Simulation summary

HSE06+BSE predicts that LaYTa2O8 (space group I-4) (remark: doubtful) has a binding energy E_bind of the lowest momentum-direct exciton of 1.135 eV, a lowest bright exciton energy of 5.428 eV and an index of refraction n at a wavelength of 589 nm accounting for electron-hole attraction of 2.070.
G0W0+BSE predicts that Ba₂SnTiO₆ (space group Fm3̄m) (-4.5% uniaxial strain along [110]) has a binding energy E_bind of the lowest momentum-direct exciton of 0.682 eV, a lowest bright exciton energy of 4.319 eV and an index of refraction n at a wavelength of 589 nm accounting for electron-hole attraction of 2.293.
G0W0+BSE predicts that beta-acetonitrile (methyl cyanide) (space group Cmc2₁) (at 1 GPa) has a binding energy E_bind of the lowest momentum-direct exciton of 3.472 eV, a lowest bright exciton energy of 7.121 eV and an index of refraction n at a wavelength of 589 nm accounting for electron-hole attraction of 1.576.
As measured, CaCl2 (hydrophilite, Pnnm) has a refractive index of 1.605 (at 589 nm). HSE06+BSE predicts that CaCl2 (space group P42/mnm) has a binding energy E_bind of the lowest momentum-direct exciton of 1.227 eV and an index of refraction n at a wavelength of 589 nm accounting for electron-hole attraction of 1.846.
G0W0+BSE predicts that AgAlCl₃Br (space group P1) has a binding energy E_bind of the lowest momentum-direct exciton of 1.554 eV, a lowest bright exciton energy of 5.059 eV and an index of refraction n at a wavelength of 589 nm accounting for electron-hole attraction of 1.706.
HSE06+BSE predicts that rubidium hydrogen sulfide (RbHS) (space group R3m) has a binding energy E_bind of the lowest momentum-direct exciton of 0.774 eV, a lowest bright exciton energy of 3.442 eV and an index of refraction n at a wavelength of 589 nm accounting for electron-hole attraction of 1.900.
HSE06+BSE predicts that Ti₃SnO₈ (space group C222) has a binding energy E_bind of the lowest momentum-direct exciton of 0.603 eV and an index of refraction n at a wavelength of 589 nm accounting for electron-hole attraction of 2.385.
HSE06+BSE gives CHN5O3 (space group Cc) a binding energy E_bind of the lowest momentum-direct exciton of 4.170 eV and a lowest bright exciton energy of 3.399 eV.
HSE06+BSE gives SiNH6F (space group R3m) (at 0.5 GPa) a binding energy E_bind of the lowest momentum-direct exciton of 1.190 eV, a lowest bright exciton energy of 5.724 eV, a photon energy at which the absorption coefficient reaches 10 μm⁻¹ of 5.685 eV, a reflectivity at 589 nm of 6.012 % and a refractive index at 589 nm of 1.650.
HSE06+BSE predicts that GaFeTa₂O₈ (space group Cm) has a binding energy E_bind of the lowest momentum-direct exciton of 1.060 eV, a lowest bright exciton energy of 3.712 eV and an index of refraction n at a wavelength of 589 nm accounting for electron-hole attraction of 2.078.
HSE06+BSE predicts that LaCO₃F (space group P6̄2m) (remark: doubtful) has a binding energy E_bind of the lowest momentum-direct exciton of 1.601 eV, a lowest bright exciton energy of 5.548 eV and an index of refraction n at a wavelength of 589 nm accounting for electron-hole attraction of 1.783.
G0W0+BSE predicts that KInCl₄ (space group I4̄) has a binding energy E_bind of the lowest momentum-direct exciton of 1.552 eV, a lowest bright exciton energy of 5.390 eV and an index of refraction n at a wavelength of 589 nm accounting for electron-hole attraction of 1.630.